DFT (r2SCAN) predicts that CaPaNb₂O₈ (I4̄) has a m* of holes parallel to the (001) plane of 19 mₑ.
r2SCAN+rVV10 predicts that Cs₂ZrBr₂F₄ (I4/mmm) has a m* of holes parallel to the (001) plane of 8.0 mₑ and a c-axis hole effective mass of 0.39 mₑ.
r2SCAN+U gives Mn₂GaCrO₆ (P1) a hole mass 20° off [011̄] of 3.0 mₑ, a hole effective mass at 14° from the normal to the bc plane of 14 mₑ and a hole effective mass at 18° from the c axis of 16 mₑ.
r2SCAN+U gives PbCd₂CoF₈ (P2/m) a mh* along b of 2.5 mₑ, a hole mass 14° off [101] of 4.0 mₑ and a hole effective mass at 20° from the normal to the bc plane of 4.4 mₑ.
DFT (r2SCAN) predicts that Lu₂Ti₂O₇ (P2₁) has a mh at 19° to the (001) plane normal of 2.3 mₑ, a mh* along b of 5.9 mₑ and a hole effective mass at 19° from the a axis of 16 mₑ.
DFT (r2SCAN) predicts that KH₂AsO₄ (I4̄2d) has a m* of holes parallel to the (001) plane of 22 mₑ.
DFT (r2SCAN) gives YBO₃ (Cmcm) a c-axis hole effective mass of 0.95 mₑ, an effective hole mass parallel to a of 9.5 mₑ and a mh* along b of 14 mₑ.
r2SCAN+rVV10 predicts that C₆H₁₃NO₃ (P1̄) has a hole effective mass at 9° from the a axis of 2.5 mₑ and a hole mass 13° off [111̄] of 6.4 mₑ.
r2SCAN+U gives LiGe₂MoO₆ (C2/c) a mh* along b of 30 mₑ.
DFT (r2SCAN) predicts that LiAcTeO5 (C2/c) has a hole effective mass at 7° from the normal to the bc plane of 2.2 mₑ, a mh* along b of 3.9 mₑ and a hole effective mass at 7° from the c axis of 13 mₑ.
DFT (r2SCAN) predicts that LaIrO₃ (Pnma) has a mh* along b of 1.0 mₑ, a c-axis hole effective mass of 1.7 mₑ and an effective hole mass parallel to a of 2.4 mₑ.
r2SCAN+rVV10 gives K₂LiP (Cmcm) an effective hole mass parallel to a of 2.5 mₑ, a c-axis hole effective mass of 3.6 mₑ and a mh* along b of 7.9 mₑ.
r2SCAN+rVV10 predicts that P₂TeO₆F₂ (P3̄) has a m* of holes parallel to the (001) plane of 4.4 mₑ and a c-axis hole effective mass of 2.4 mₑ.
r2SCAN+U predicts that Ba₄CaMn₂O₉ (P321) has a m* of holes parallel to the (001) plane of 14 mₑ and a c-axis hole effective mass of 16 mₑ.
r2SCAN+rVV10 predicts that K2BaUTe4 (P2/m) has a mh* along b of 0.49 mₑ and a [101] hole mass of 25 mₑ.
r2SCAN+U+rVV10 predicts that KCo₂RhCl₈ (R3̄) has a m* of holes parallel to the (001) plane of 4.7 mₑ and a c-axis hole effective mass of 4.6 mₑ.